Compound	Symmetry	Functional	Spin Hall conductivity in r2SCAN with the spin along its own flow [ħ/e S/cm]	Spin Hall conductivity in r2SCAN [ħ/e S/cm]
Y4AsTe3	Cmmm	r2SCAN, intrinsic part, bands filled at 300 K	37	-22